DFT results

r2SCAN with HSE06 band edges gives Mg substituting for Cu (MgCu) in delafossite CuYO₂ [R-3m, no. 166] a number of unpaired electrons in the +1 charge state of 0.00, a number of unpaired electrons in the 0 charge state of 1, a number of unpaired electrons in the -1 charge state of 0.00, a number of unpaired electrons in the -2 charge state of 1 and a number of unpaired electrons in the -3 charge state of 0.00.

r2SCAN with HSE06 band edges gives an O-site vacancy (VO) in HfGe₂O₆ [C2/c, no. 15] (Wyckoff site 8f, x = 0.13, y = 0.49, z = 0.95) a number of unpaired electrons in the +2 charge state of 0.00, a number of unpaired electrons in the 0 charge state of 0.00, a number of unpaired electrons in the -1 charge state of 1 and a number of unpaired electrons in the -2 charge state of 0.00.